Calculated properties

r²SCAN+rVV10 run on Ba3FeTa2O9 in P-3m1, +3% biaxial strain in the (0001) plane, other dimensions held finished: net magnetic moment μ = 0.27 Bohr magnetons per atom
r2SCAN meta-GGA run on yttrium indium nitride (Y2In3N5) in R-3m finished: net magnetic moment μ = 0.00 Bohr magnetons per atom